{"compound": "magnesium-doped GaAs with a dopant concentration of 10^18.33 cm⁻³, grown at 800 °C and anion share 0.55", "method": "VASP (PBEsol with hybrid band edges)", "log10 of the p-type carrier density in 1/cm³": 18.33, "log10 of the compensating charge density in cm⁻³": 15.15, "supersaturation Δμ [eV]": -0.148}
{"compound": "solid solution of 10 mol% WS₂ in MoS₂, Nb-doped at a level of 10^20.6 cm⁻³, grown under hydrogen (10^−2 bar, 800 °C, anion share 0.7) and thermally annealed at 500 °C", "method": "VASP (PBEsol with hybrid band edges)", "remark": "hydrogen from H2 or its compound with the anion, whichever gives it the lower chemical potential", "log10 of the p-type carrier density in 1/cm³": 20.60, "log10 dopant solubility [cm^-3]": 20.39, "supersaturation Δμ [eV]": 0.280}